PBE run on Na₂GaAlS₄ [Pc] finished: unit cell volume = 381.4 Å³, number of formula units Z = 2
r2SCAN run on SrB2O4 [Pccn] finished: unit cell volume = 638.4 Å³, number of formula units Z = 8, volume per atom = 11.40 Å³
PBE run on ErW2B2 [C2/c] finished: unit cell volume = 299.4 Å³, number of formula units Z = 4
PBE run on NiPt₄Ga₃ [Pbam] finished: unit cell volume (16 atoms) = 235.7 Å³, volume per atom = 14.73 Å³
PET-MAD-S 1.6 (machine-learned potential) run on Mg3Hg3Se4Te2 [P3m1] finished: unit cell volume = 362.0 Å³, number of atoms in the cell = 12
PBEsol run on Fr₂NiF₄ [I4/mmm] finished: unit cell volume = 345.8 Å³, number of atoms in the cell = 14
EAM (force field) run on WTaPd₄ [P4/mmm] (remark: doubtful: it relaxed to a cell whose proportions differ from the given one's by over 8%) finished: unit cell volume (Z = 1) = 96.33 Å³, volume per atom = 16.05 Å³
r2SCAN run on LiAm₅Se₈ [I4̄] finished: unit cell volume (Z = 2) = 683.5 Å³
r2SCAN+rVV10 run on MoW₃S₈ [Imm2] finished: unit cell volume = 433.5 Å³, number of formula units Z = 2
PBEsol run on Yb4SiSe3 [Fmmm] finished: unit cell volume = 751.1 Å³, number of formula units Z = 4
PET-MAD-S 1.6 (machine-learned potential) run on InAl₃Ga₂N₆ [Cm] finished: unit cell volume (24 atoms) = 276.3 Å³, volume per atom = 11.51 Å³
MACE-MPA-0 (machine-learned potential) run on MnHg₂Ga₂ [Fmmm] (remark: not the ground state) finished: unit cell volume (Z = 4) = 434.2 Å³
r2SCAN run on Th₃Ni₂B₂C₃ [I4/mmm] finished: unit cell volume (Z = 2) = 289.0 Å³
PBEsol run on Pb₂HfZrO₆ [R3] finished: unit cell volume (hexagonal axes) = 492.6 Å³, number of formula units Z = 3
r2SCAN run on ZrP5 [P21/m] finished: unit cell volume (12 atoms) = 217.6 Å³, volume per atom = 18.13 Å³
r2SCAN run on ZrTa₂C₃ [P3̄m1] finished: unit cell volume = 70.08 Å³, number of atoms in the cell = 6
HSE06 run on CaPb₄Te₂Se₃ [Cm] finished: unit cell volume (Z = 2) = 621.6 Å³
r2SCAN+rVV10 run on K₂NaInSb₂ [Ibam] finished: unit cell volume (24 atoms) = 809.8 Å³
r2SCAN run on CsRbPb₂F₆ [Pm] finished: unit cell volume (10 atoms) = 235.8 Å³
SevenNet-0+D3(BJ) (machine-learned potential) run on SrReF₆ [Fm3̄m] finished: unit cell volume = 670.4 Å³, number of atoms in the cell = 32
WC run on ZrNbAl4 [F-43m] finished: unit cell volume (Z = 4) = 395.3 Å³, volume per atom = 16.47 Å³
r2SCAN run on MgCdHg₂Te₄ [Cm] finished: unit cell volume = 559.9 Å³, number of formula units Z = 2
rVV10 run on C6HI2N3O6 [C2] finished: unit cell volume (Z = 2) = 535.0 Å³
WC run on LiAlS₂ [P4̄m2] finished: unit cell volume = 77.75 Å³, number of formula units Z = 1